We ran DFT-r2SCAN on AuGaPd2 (space group P4/mmm) and found that its average net Bader charge per Pd atom is -0.27 e, its average net Bader charge per Au atom is -0.16 e and its average net Bader charge per Ga atom is 0.69 e.

When CrV2W (space group P4/mmm) is calculated with DFT-r2SCAN, the modulus of the V atomic spin moment with SO coupling is 0.81 Bohr magnetons and the modulus of the Cr atomic spin moment with SO coupling is 1.62 Bohr magnetons.

When GeO4Sn (space group Cmmm) ((001) biaxial strain, ε = +3%) is calculated with WC, the calculated minimum direct band gap is 0.736 eV.

When Au2Cs2SSe (space group Amm2) is calculated with r2SCAN+rVV10 shifted to the HSE06 gap, the E_onset (direct absorption, α = 1/μm) is 2.99 eV, the calculated optical absorption onset relative to Eg is 0.33 eV, the E_onset (direct absorption, α = 10/μm) is 3.80 eV, the direct absorption coefficient at 589 nm is 0.00 per μm and the ideal solar cell efficiency η (thickness L = 0.5 μm, direct absorption) is 4.0 %.

When electrons as charge carriers in GeIn4S4 (space group Pa-3) is calculated with r2SCAN with spin–orbit coupling, the absolute Seebeck coefficient S(T = 300 K) at doping level N = 1e+18 cm⁻³ is -266 μV/K, the absolute Seebeck coefficient S(T = 300 K) at doping level N = 1e+19 cm⁻³ is -103 μV/K and the absolute Seebeck coefficient S(T = 300 K) at doping level N = 1e+20 cm⁻³ is -26 μV/K.

When C6H7NO6S2 (space group P-1) is calculated with r2SCAN+rVV10, the average net Bader charge per C atom is -0.06 e, the average net Bader charge per H atom is 0.34 e, the average net Bader charge per O atom is -1.23 e, the average net Bader charge per N atom is -0.61 e and the average net Bader charge per S atom is 2.96 e.

When Al7Ca6 (space group R-3m) is calculated with DFT-r2SCAN, the CIELAB lightness L* is 81, the CIELAB a* is 1, the colour coordinate b* is 3 and the chroma in the CIE L*a*b* colour space is 4.

When CrIn2Te4 (space group P-3m1) is calculated with r2SCAN+rVV10, the m(Cr) is 3.73 Bohr magnetons.